Simulation summary

| Formula | Symmetry | System | Functional | Remark | Result |
|---|---|---|---|---|---|
| β-Al₀.₇₅Ga₁.₂₅O₃–β-In₀.₂₅Ga₁.₇₅O₃ heterointerface, coherently strained to (001)-oriented β-Ga₂O₃ | - | - | a dielectric-dependent hybrid + SOC | - | conduction band offset (β-In₀.₂₅Ga₁.₇₅O₃ relative to β-Al₀.₇₅Ga₁.₂₅O₃) -0.815 eV; theoretical energy gap of β-Al₀.₇₅Ga₁.₂₅O₃ 5.714 eV; theoretical energy gap of β-In₀.₂₅Ga₁.₇₅O₃ 4.863 eV |
| CsZnBr₃ | C2/m | - | HSEsol | - | theoretical lowest direct band-gap energy E_dir 4.922 eV |
| Na₂InGaSe₄ | I-4 | - | DFT-HSE06 | - | lowest ω_opt(Γ) (< 0 if imaginary) 54.74 cm⁻¹ |
| Pb₄Sn₂Sb₂O₁₃ | Imm2 | - | r²SCAN shifted to the HSE06 gap | - | static refractive index n(0) 2.19; high-frequency dielectric constant 4.81; index of refraction n for 589 nm light 2.28; long-wavelength birefringence 0.009; birefringence at 589 nm 0.010; direct absorption onset at α = 1 μm⁻¹ 3.02 eV |
| LaYAl₂ | Amm2 | - | DFT-PBEsol | - | incompressibility 53 GPa |
| SrCu₉Al₄ | R3c | (11-20) surface plane | DFT-r2SCAN | - | E_surf 1.5 J/m^2 |
| SrCaAg₂F₆ | P2₁/c | - | DFT-r2SCAN | - | average volume per atom 16 Å³ per atom |
| L10 FeNi | P4/mmm | at 300 K | DFT-r2SCAN | - | cubic force at classical thermal amplitudes (% of harmonic) 13; percentage contribution of four-phonon processes to the scattering of heat-carrying phonons 10; coherences' conductivity κC as a percentage of total lattice thermal conductivity 0.00 |
| NH4I3 | Pnma | - | r²SCAN+rVV10 | - | Vzz at the N nucleus -0.126 ×10²¹ V/m²; (Vxx − Vyy)/Vzz at the N site 0.88; magnitude of e²qQ/h at the N site 0.062 MHz; highest-frequency N NQR line 0.061 MHz |
| Tl₃AlCr₂Se₆ | C2/m | - | DFT-r2SCAN | - | Vzz at the Al nucleus 0.34 ×10²¹ V/m²; (Vxx − Vyy)/Vzz at the Al site 0.21; magnitude of e²qQ/h at the Al site 1.19 MHz; highest-frequency Al NQR line 0.355 MHz; Vzz at the Cr nucleus 0.73 ×10²¹ V/m²; (Vxx − Vyy)/Vzz at the Cr site 0.04 |
| LaLuO3 | Pnma | - | DFT-r2SCAN | - | wavenumber of the most intense Raman band 370 cm⁻¹; Raman peak area percent (strongest line) 15; absolute Raman scattering efficiency of the strongest line 69 ×10⁻⁹ per cm per sr; total Raman efficiency S_tot 460 ×10⁻⁹ per cm per sr; mean optical dielectric constant 4.36 |
| Se₂O₅ | P2₁/c | (10-1) surface plane, top layer a half layer of O, then O, O, SeO, a half layer of O and Se, from the bulk band edges | r²SCAN+rVV10 | - | surface EA 5.2 eV |
| MgRh₆As₄ | P-6m2 | - | DFT-r2SCAN | without LO-TO splitting | ω_max(Γ) 284 cm⁻¹ |
| V₃O₅F | P-1 | - | r²SCAN+U shifted to the HSE06 gap | - | static refractive index n(0) 2.67; high-frequency dielectric constant 7.11; index of refraction n for 589 nm light 3.65; long-wavelength birefringence 0.449; birefringence at 589 nm 1.522; direct absorption onset at α = 1 μm⁻¹ 1.82 eV |
| Sr3TiGe2O9 | P-3m1 | - | DFT-r2SCAN | - | root mean square atomic displacement (Sr, ∥ c, 298 K) 0.071 Å; rms thermal displacement of Sr atoms normal to the c axis at 298 K 0.071 Å; root mean square atomic displacement (Ti, ∥ c, 298 K) 0.056 Å; rms thermal displacement of Ti atoms normal to the c axis at 298 K 0.056 Å; root mean square atomic displacement (Ge, ∥ c, 298 K) 0.050 Å; rms thermal displacement of Ge atoms normal to the c axis at 298 K 0.050 Å |
| NbOCl3 | P-421m | - | r²SCAN and r²SCAN+rVV10 | signs depend on the cell's orientation | lattice contribution to the linear electro-optic coefficient r63 -0.56 pm/V; lattice contribution to the linear electro-optic coefficient r41 -0.41 pm/V |
| Mg₂In₉Ga | P4/mmm | - | optB88-vdW | - | density of electronic states g(E) within roughly 0.4 eV on either side of the Fermi level 0.428 states/eV per atom |
| CaN₂I₂ | C2/m | - | r²SCAN shifted to the HSE06 gap + SOC | - | direct absorption onset at α = 1 μm⁻¹ 5.29 eV; theoretical blueshift of the absorption onset from the bandgap 0.74 eV; direct absorption onset at α = 10 μm⁻¹ 5.33 eV; coefficient of direct absorption for 589 nm light 0.00 per μm; ideal solar cell efficiency η (thickness L = 0.5 μm, direct absorption) 0.0 % |
| CsRh10Al8Te2 | P4/mmm | - | DFT-PBEsol | - | formation energy -0.9 eV atom⁻¹ |
| Ba₂OTe | Cmcm | at 300 K | r²SCAN+rVV10 | - | cubic force at classical thermal amplitudes (% of harmonic) 20; percentage contribution of four-phonon processes to the scattering of heat-carrying phonons 19; coherences' conductivity κC as a percentage of total lattice thermal conductivity 9 |
| La₃Zr₂N₄ | P-3m1 | - | DFT-PBEsol | - | lowest ω_opt(Γ) (< 0 if imaginary) 46.51 cm⁻¹ |
| Sr₂PtZn₃ | Fmmm | - | DFT-r2SCAN | - | product of resistivity and electron mean free path along the least favourable axis 29.7 ×10⁻¹⁶ Ω m² |
| Cd₂ZnS₃ | Cmc2₁ | (110) surface plane | DFT-r2SCAN | - | E_surf 0.4 J/m^2 |
| MgSn₂O₃ | Pnma | holes | r²SCAN + SOC | - | Seebeck coefficient at 600 K and a carrier concentration of 1e+18 cm⁻³ 577 μV K⁻¹; Seebeck coefficient at 600 K and a carrier concentration of 1e+19 cm⁻³ 379 μV K⁻¹; Seebeck coefficient at 600 K and a carrier concentration of 1e+20 cm⁻³ 187 μV K⁻¹; Seebeck coefficient at 600 K and a carrier concentration of 1e+21 cm⁻³ 45 μV K⁻¹ |